r2SCAN meta-GGA predicts that NaHClF (space group Ima2) has a density of 2.06 g/cm³, an energy above competing phases of 57 meV/atom and a cohesive energy of 3.22 eV/atom.
DFT (PBE) gives K3VS4 (space group Cmc21) (no spin) a density of 2.11 g/cm³ and a cohesive energy of 3.70 eV/atom.
r2SCAN+rVV10 predicts that Rb2BiCl3F2 (space group P21/m) has a density of 4.36 g/cm³ and a cohesive energy of 3.49 eV/atom.
r2SCAN+rVV10 gives Rb4Mn3Cl4F8 (space group I4/mmm) a density of 2.89 g/cm³, an energy above competing phases of 159 meV/atom and a cohesive energy of 3.89 eV/atom.
r2SCAN+U gives K2CoVCl6 (space group R-3) a density of 2.80 g/cm³ and an energy above competing phases of 32 meV/atom.
r2SCAN meta-GGA predicts that TaOsGe (space group F-43m) has a density of 13.63 g/cm³, a cohesive energy of 6.81 eV/atom and a states at Fermi level of 1.25 per eV per atom.
r2SCAN meta-GGA gives YCuTe2 (space group P3m1) a density of 6.00 g/cm³, an energy above competing phases of 29 meV/atom and a cohesive energy of 4.20 eV/atom.
r2SCAN meta-GGA gives Ba2MnIrSi2 (space group P-4m2) a density of 5.68 g/cm³, a cohesive energy of 4.56 eV/atom and a states at Fermi level of 0.38 per eV per atom.
r2SCAN meta-GGA gives BaSrZr2N4 (space group R-3m) a density of 6.31 g/cm³, an energy above competing phases of 98 meV/atom and a cohesive energy of 5.75 eV/atom.
r2SCAN+rVV10 gives potassium lanthanum sulfide (space group R-3m) a density of 3.51 g/cm³, an energy above competing phases of -108 meV/atom and a cohesive energy of 5.03 eV/atom.
In the lab, BaGe2 (orthorhombic BaSi2 type, Pnma) shows a density of 5.14 g/cm³. r2SCAN meta-GGA predicts that barium digermanide (space group P4_2/mmc) has a density of 5.51 g/cm³, a cohesive energy of 3.82 eV/atom and a states at Fermi level of 0.326 per eV per atom.
r2SCAN meta-GGA gives Ca2ReH6 (space group Fm-3m) a density of 4.61 g/cm³, an energy above competing phases of 11 meV/atom, a cohesive energy of 3.33 eV/atom and a states at Fermi level of 0.62 per eV per atom.
r2SCAN meta-GGA predicts that Na2RhH3 (space group Immm) has a density of 3.64 g/cm³, an energy above competing phases of 51 meV/atom, a cohesive energy of 2.73 eV/atom and a states at Fermi level of 0.13 per eV per atom.
r2SCAN+U predicts that LaMn2O6 (space group P-31m) has a density of 5.21 g/cm³, an energy above competing phases of 57 meV/atom and a states at Fermi level of 0.57 per eV per atom.
r2SCAN meta-GGA predicts that Mn5Ni2Zn2Al (space group C2/m) has a density of 6.77 g/cm³, a cohesive energy of 3.41 eV/atom and a states at Fermi level of 0.30 per eV per atom.
r2SCAN meta-GGA predicts that SrZr2SnS6 (space group Pmc21) has a density of 4.15 g/cm³, an energy above competing phases of 54 meV/atom and a cohesive energy of 5.05 eV/atom.
When BaNi2Al9 (P6/mmm) is measured, the density is 3.8 g/cm³ (single crystal, measured density). r2SCAN meta-GGA predicts that BaNi2Al9 (space group P6/mmm) has a density of 3.86 g/cm³, an energy above competing phases of -10 meV/atom, a cohesive energy of 4.04 eV/atom and a states at Fermi level of 0.32 per eV per atom.
r2SCAN+rVV10 predicts that ThIrSb (space group F-43m) has a density of 11.99 g/cm³, an energy above competing phases of -29 meV/atom and a cohesive energy of 6.60 eV/atom.
In experiments on La2O3 (P-3m1), the density is 6.565 g/cm³ (hexagonal). DFT (PBEsol) predicts that A-type lanthanum oxide has a density of 6.78 g/cm³.
r2SCAN meta-GGA gives KLiPb2Te3 (space group R3m) a density of 5.86 g/cm³, an energy above competing phases of 25 meV/atom and a cohesive energy of 2.93 eV/atom.
r2SCAN meta-GGA gives Rb2LiPO4 (space group Cmc2_1) a density of 3.64 g/cm³, an energy above competing phases of -21 meV/atom and a cohesive energy of 4.68 eV/atom.
r2SCAN meta-GGA gives Ba2NiOsO6 (space group Fm-3m) a density of 7.93 g/cm³, an energy above competing phases of -16 meV/atom, a cohesive energy of 5.45 eV/atom and a states at Fermi level of 0.62 per eV per atom.
r2SCAN meta-GGA predicts that sodium thioarsenate (space group P-42_1c) has a density of 2.56 g/cm³, an energy above competing phases of -31 meV/atom and a cohesive energy of 3.17 eV/atom.
r2SCAN+rVV10 gives Cs4Te2Se3S (space group P21/m) a density of 4.69 g/cm³, an energy above competing phases of 19 meV/atom and a cohesive energy of 2.95 eV/atom.